Computed values

Nb5Pt3 (No. 31) by r2SCAN meta-GGA => total magnetic moment 0.00 μB per formula unit
Ba2FeVO6 (Pmm2) by DFT-LDA (remark: another spin order may be lower) => net moment 3.77 μB/formula unit
Rb3KAl4F16 (No. 81) by r2SCAN meta-GGA => net moment per formula unit 0.00 μB
Hf2Fe2In (No. 65) by r2SCAN meta-GGA => magnetic moment 3.32 μB per formula unit